NaInSe2 (R-3m, rhombohedral); r²SCANh; unit-cell volume (hexagonal axes): 287.3 Å³; number of formula units Z: 3
trigonal Te (P3121); MACE-MPA-0+D3(BJ) (machine-learned potential) (remark: doubtful: it relaxed to a cell whose proportions differ from the given one's by over 8%); unit cell volume (3 atoms): 92.47 Å³
La8I7 (P-6m2); r²SCAN+rVV10; unit cell volume: 515.9 Å³; number of atoms in the cell: 15
BaPbZrNbO6 (Pmm2, orthorhombic); PBEsol; unit cell volume: 139.6 Å³; number of atoms in the cell: 10; volume per atom: 13.96 Å³
open-framework elemental silicon (Si24); PBE; unit-cell volume: 527.6 Å³; number of atoms in the cell: 24; volume per atom: 21.98 Å³
V2CGe (P63/mmc, hexagonal); r2SCAN; unit-cell volume (Z = 2): 93.88 Å³
LuZr2N2 (R-3m, rhombohedral); r2SCAN; unit cell volume (hexagonal axes): 225.4 Å³; number of atoms in the cell: 15; volume per atom: 15.03 Å³
TiNi2Cu (I-4m2, tetragonal); r²SCAN+rVV10; unit cell volume: 93.08 Å³; number of formula units Z: 2
LaCaAlTiO6 (F-43m, cubic); SevenNet-0 (machine-learned potential); volume of the unit cell: 454.6 Å³; number of atoms in the cell: 40; volume per atom: 11.37 Å³
CrSn3P4 (P2/c, monoclinic); r²SCAN+rVV10; cell volume: 325.4 Å³; number of formula units Z: 2
W2NbSi6 (Fmmm, orthorhombic); r2SCAN; conventional cell volume: 496.2 Å³; number of formula units Z: 4
TaCoIr2 (I-4m2, tetragonal); MS-B86bl; cell volume (8 atoms): 110.7 Å³
Ca2Pt3Ga (R-3m, rhombohedral); rev-vdW-DF2; volume of the unit cell (hexagonal axes): 334.1 Å³; number of formula units Z: 3
TiNbCo3Al3 (Pmm2, orthorhombic); PET-OMat-S (machine-learned potential); volume of the unit cell: 110.5 Å³; number of formula units Z: 1; volume per atom: 13.81 Å³
PdAl4Si (R-3m, rhombohedral); PBEsol; unit-cell volume (hexagonal axes, Z = 3): 313.0 Å³
silicon(IV) oxide (Cc, monoclinic); Vashishta (force field); unit cell volume (Z = 8): 346.3 Å³
LaIr (Pm-3m); PBE; cell volume V: 46.52 Å³; number of atoms in the cell: 2
Zr3Ti3B2S4 (P3m1); r2SCAN; cell volume: 184.6 Å³; number of formula units Z: 1; volume per atom: 15.38 Å³
antifluorite distrontium silicide; PBE; conventional cell volume (12 atoms): 446.7 Å³; volume per atom: 37.22 Å³
WMnIrRh (I-4m2, tetragonal); r2SCAN (remark: not the ground state); cell volume V: 114.3 Å³; number of atoms in the cell: 8
Cd2AuGaS4 (I-42m, tetragonal); r2SCAN; unit-cell volume (Z = 2): 371.2 Å³
CoTe5 (Cmmm, orthorhombic); PBEsol; cell volume (12 atoms): 328.9 Å³; volume per atom: 27.41 Å³
FeCo2 (P-3m1); PET-OMat-S (machine-learned potential); cell volume: 33.49 Å³; number of formula units Z: 1; volume per atom: 11.16 Å³
Y2HfO5 (Cmcm); r2SCAN; volume of the conventional unit cell (Z = 4): 495.8 Å³
Sn3GeSi2 (P3m1); PBEsol; cell volume (6 atoms): 164.5 Å³
Ti3AsN2 (P63/mmc, hexagonal); PBEsol; unit cell volume: 136.8 Å³; number of formula units Z: 2
Ga2Ta3 (P4/mbm, tetragonal); LDA; unit cell volume: 158.8 Å³; number of formula units Z: 2
In3BP4 (Pmm2, orthorhombic); PET-OMAD-S (machine-learned potential); cell volume (Z = 1): 169.6 Å³
Sb2Te2Se3 (C2/m, monoclinic); SCAN+rVV10; unit cell volume (Z = 2): 457.1 Å³
Te2S5 (P2/c); r²SCAN+rVV10; cell volume V: 1152 Å³; number of atoms in the cell: 42
cubic cadmium difluoride; BEEF-vdW; unit cell volume: 169.6 Å³; number of formula units Z: 4
corundum (aluminum(III) oxide); HSE06; unit cell volume (hexagonal axes, 30 atoms): 253.8 Å³